Computed values

Task: estimate the r²SCAN result for RhSi3P3 (space group #4).
Answer: electron polaron coupling constant α 0.153, conduction-band polaron binding energy 6.6 meV, electron polaron effective mass 0.66 m_0, Fröhlich coupling constant α for holes 0.192, polaron binding energy Ep (holes) 8.2 meV and m_pol (holes) 0.99 m_0

Q: What does r²SCAN+rVV10 and r²SCAN give for K3OCl (space group #62)?
A: The electron polaron coupling constant α is 3.92, the conduction-band polaron binding energy is 126 meV, the electron polaron effective mass is 1.1 m_0, the Fröhlich coupling constant α for holes is 9.42 and the mean polar LO phonon energy is 30 meV.

Task: estimate the r²SCAN+rVV10 and r²SCAN result for Rb6OBr4 (space group #167).
Answer: electron polaron coupling constant α 3.31, conduction-band polaron binding energy 70 meV, electron polaron effective mass 0.78 m_0, Fröhlich coupling constant α for holes 22.7 and mean polar LO phonon energy 20 meV

Q: What does r²SCAN give for ordered Sr0.5Ca0.5O (space group #141)?
A: The electron polaron coupling constant α is 2.70, the conduction-band polaron binding energy is 167 meV, the electron polaron effective mass is 1.0 m_0, the Fröhlich coupling constant α for holes is 4.83, the polaron binding energy Ep (holes) is 310 meV and the m_pol (holes) is 8.8 m_0.

Task: estimate the r²SCAN result for BaPdWO6 (space group #149).
Answer: electron polaron coupling constant α 5.10, conduction-band polaron binding energy 237 meV, Fröhlich coupling constant α for holes 3.46, polaron binding energy Ep (holes) 160 meV, m_pol (holes) 3.3 m_0 and mean polar LO phonon energy 45 meV

Task: estimate the r²SCAN+rVV10 and r²SCAN result for Cs6OCl4 (space group #167).
Answer: electron polaron coupling constant α 3.46, conduction-band polaron binding energy 89 meV, electron polaron effective mass 0.90 m_0 and mean polar LO phonon energy 24 meV

Task: estimate the r²SCAN result for Ca3(BO3)2 (space group #58).
Answer: electron polaron coupling constant α 2.48, conduction-band polaron binding energy 173 meV, electron polaron effective mass 0.94 m_0 and mean polar LO phonon energy 67 meV